Crystal, Symmetry, Functional, Remark, Energy of mixing from CsF and CsCl in the Fm-3m structure [meV/atom]
ClCs2F, P4/mmm, LDA, doubtful: the cell and its end members may not have kept one structure, 119.0